Simulation summary

| Crystal | Symmetry | Method | Result |
|---|---|---|---|
| Ge3Ir4La2Ti | P-4m2, #115 | DFT-r2SCAN | colour CIELAB (L*) 74; colour CIELAB (a*) -1; colour CIELAB (b*) -2; colour CIELAB (C*) 2 |
| WNiPt6 | I4/mmm | DFT-r2SCAN | colour CIELAB (L*) 85; colour CIELAB (a*) 2; colour CIELAB (b*) 1; colour CIELAB (C*) 2 |
| Ta2Nb5Mo | I4/mmm | DFT-r2SCAN | colour CIELAB (L*) 79; colour CIELAB (a*) 1; colour CIELAB (b*) -1; colour CIELAB (C*) 1 |
| Ag2La4N | I4/mmm, #139 | DFT-r2SCAN | colour CIELAB (L*) 76; colour CIELAB (a*) 1; colour CIELAB (b*) 5; colour CIELAB (C*) 5 |
| Ge2InLa | P42mc, #105 | DFT-r2SCAN | colour CIELAB (L*) 79; colour CIELAB (a*) 3; colour CIELAB (b*) -4; colour CIELAB (C*) 5 |
| Cu6GaSi | P-6m2 | DFT-r2SCAN | colour CIELAB (L*) 74; colour CIELAB (C*) 10 |
| F2O2PdRaSr | I4mm, #107 | DFT-r2SCAN | colour CIELAB (L*) 42; colour CIELAB (a*) -1; colour CIELAB (b*) -9; colour CIELAB (C*) 9 |
| CuIn2Sc | I4/mmm, #139 | DFT-r2SCAN | colour CIELAB (L*) 82; colour CIELAB (a*) -3; colour CIELAB (b*) 2; colour CIELAB (C*) 3 |
| Pd3Y3Zn | Cmcm, #63 | DFT-r2SCAN | colour CIELAB (L*) 80; colour CIELAB (a*) -3; colour CIELAB (b*) 17; colour CIELAB (C*) 17 |
| IrPt2B2 | C2/m | DFT-r2SCAN | colour CIELAB (L*) 76; colour CIELAB (a*) 1; colour CIELAB (b*) 3; colour CIELAB (C*) 3 |
| B2Ge4Ni9 | I-42m, #121 | DFT-r2SCAN | colour CIELAB (L*) 78; colour CIELAB (a*) 1; colour CIELAB (b*) 6; colour CIELAB (C*) 6 |
| CoNiV2 | P4/mmm, #123 | DFT-r2SCAN | colour CIELAB (L*) 83; colour CIELAB (a*) -2; colour CIELAB (b*) 2; colour CIELAB (C*) 3 |